* TiWC$_2$ [P-6m2]: GGA-PBEsol unit cell volume 82.87 Å³, number of formula units Z 2
* CsLu$_7$Se$_{11}$ [Cmce]: GGA-PBEsol unit cell volume (Z = 8) 4182 Å³
* Na3AlTe3 [C2/m]: r2SCAN+rVV10 unit cell volume (Z = 4) 936.0 Å³
* VNi$_{15}$Sn$_4$ [P4/mmm]: r2SCAN meta-GGA unit cell volume (Z = 1) 244.0 Å³
* MnFe2I6Br2 [P-3]: r2SCAN+U+rVV10 unit cell volume 430.3 Å³, number of atoms in the cell 11
* Hf$_2$SiN$_4$ [Fd-3m]: r2SCAN meta-GGA unit cell volume (Z = 8) 645.1 Å³
* Cu$_{16}$HgZn$_7$Si$_8$S$_{32}$ [Cm]: r2SCANh unit cell volume 2319 Å³, number of formula units Z 2, volume per atom 18.12 Å³
* Nb$_2$S$_5$ [I4/mmm]: GGA-PBE unit cell volume 485.1 Å³, number of formula units Z 2, volume per atom 34.65 Å³
* AlB2-type YB$_2$ [P6/mmm]: SevenNet-l3i5 (machine-learned potential) unit cell volume 36.52 Å³, number of atoms in the cell 3
* antifluorite K$_2$Te: PET-MAD-S 1.6 (machine-learned potential) unit cell volume 541.9 Å³, number of atoms in the cell 12
* Hf$_2$TiC$_2$N [P-3m1]: GGA-PBEsol unit cell volume (Z = 1) 67.31 Å³
* ThPN3 [Pm-3m]: HSE06 hybrid DFT unit cell volume (Z = 1) 49.20 Å³, volume per atom 9.840 Å³
* TiAuCu$_2$ [Fm-3m]: vdW-DF-cx unit cell volume 221.6 Å³, number of formula units Z 4, volume per atom 13.85 Å³
* face-centered cubic Ag: GGA-PBE unit cell volume 71.15 Å³, number of atoms in the cell 4
* HfV$_3$Pb$_2$C$_2$ [P3m1]: GGA-PBEsol unit cell volume (8 atoms) 118.6 Å³, volume per atom 14.83 Å³
* PbGeHf$_2$O$_6$ [P4/mmm]: SevenNet-l3i5 (machine-learned potential) unit cell volume 140.4 Å³, number of atoms in the cell 10